| compound | space group | system | theory | remark | result |
|---|---|---|---|---|---|
| trigonal BaBiSbO6 | P-31c | self-trapped hole | r2SCAN | - | polaron stabilization energy 0.76 eV; level energy relative to the VBM (E − E_VBM) 2.16 eV; distortion energy E_dist 1.40 eV |
| GeSi3 | P-4m2 | self-trapped electron | r2SCAN | no self-trapped carrier was found | polaron stabilization energy 0.00 eV |
| tetragonal aluminum vanadium oxide AlVO4 | I-4 | self-trapped electron | r2SCAN | - | polaron stabilization energy 0.87 eV; trap level below the conduction band edge 1.79 eV; distortion energy E_dist 0.92 eV; hopping barrier 0.31 eV |
| GaGeO3 | P-31m | self-trapped electron | r2SCAN | no self-trapped carrier was found | polaron stabilization energy 0.00 eV |
| hexagonal CaZnOS | P63mc | self-trapped hole | r2SCAN | no self-trapped carrier was found | polaron stabilization energy 0.00 eV |
| triclinic CdCON2H4Cl2 | P-1 | self-trapped hole | r²SCAN+rVV10 | - | polaron stabilization energy 0.77 eV; level energy relative to the VBM (E − E_VBM) 2.11 eV; distortion energy E_dist 1.34 eV |
| scheelite-type BaWO4 | I41/a | self-trapped electron | r2SCAN | - | polaron stabilization energy 1.01 eV; trap level below the conduction band edge 2.46 eV; distortion energy E_dist 1.45 eV; hopping barrier 0.50 eV |
| rhombohedral HgIn4P4S | R3m | self-trapped electron | r²SCAN+rVV10 | no self-trapped carrier was found | polaron stabilization energy 0.00 eV |